DFT results

* Ta-Ti-W-Co compound Ta2TiWCo8 (#115): DFT (r2SCAN) magnetic moment per atom 1.02 μB per atom
* Ti-Cr-Pd compound Ti3CrPd12 (#123): DFT (r2SCAN) mean Bader charge on titanium atoms 1.59 e, mean Bader charge on chromium atoms 0.96 e, mean Bader charge on palladium atoms -0.48 e
* zirconium nickel germanide ZrNiGe (#186), (10-10)-oriented surface, 3.5 Å film: hybrid DFT (HSE06) vacuum work function 4.53 eV
* cubic LiCl(100) on a rhombohedral NiCl2(0001) substrate: r2SCAN+rVV10 with HSE06 band edges ΔEv (film relative to the substrate) 0.273 eV, ΔEc (film relative to the substrate) 3.93 eV
* low-temperature argyrodite Li6AsS5I: DFT (r2SCAN) powder SHG coefficient 1.23 pm/V, maximum second-order NLO coefficient d for co-polarized fundamental and SH waves 1.90 pm/V, Miller's ratio 0.046 pm/V
* Ag2SbSeS2 (#36): hybrid DFT (HSE06) calculated band gap including spin-orbit coupling 0.00 eV
* chalcopyrite MgSiP2 (I-42d), (001) surface, ending in half a plane of P over MgSi: DFT (r2SCAN) E − E_VBM of occupied surface states 0.98 eV, depth of empty surface states below the conduction band minimum 0.39 eV, mean of the two principal surface stresses (tension positive) 1.3 N/m
* Sc2PBr2 (P-3m1): r2SCAN+rVV10 n(Sc 3d) per atom summed over filled states 1.8, barycentre of the filled part of the Sc 3d band referenced to the Fermi energy -3.40 eV, n(P 3p) per atom summed over filled states 4.1, barycentre of the filled part of the P 3p band referenced to the Fermi energy -3.61 eV, n(Br 4p) per atom summed over filled states 5.4, barycentre of the filled part of the Br 4p band referenced to the Fermi energy -4.93 eV
* europium ruthenium germanide EuRu2Ge2 (#139): DFT (r2SCAN) (remark: metallic, and in good metals electrons carry most of the heat) K/G 1.78, longitudinal wave speed cL 4.57 km/s, S-wave velocity VS 2.59 km/s, average sound speed v_avg 2.88 km/s, θD 324 K, theoretical minimum κL 0.78 W m⁻¹ K⁻¹ [measured: Debye temperature = 450 K (along c, from anisotropic recoil-free fraction, Eu-151 Moessbauer)]
* Pb3Sn3S2Se4 (#164): DFT-PBEsol wavenumber of the lowest-lying optical phonon at the Brillouin zone centre (negative if imaginary) 31.59 cm⁻¹
* TiNbGe (I4/mmm): DFT (r2SCAN) bandwidth of hyperbolic dispersion 0.00 eV, mean imaginary dielectric constant ε₂ due to interband transitions at wavelengths of 800 to 2500 nm 42
* barium samarium nickel oxide BaSm2NiO5 (#71): r2SCAN+U and HSE06 ωLO,max 759 cm⁻¹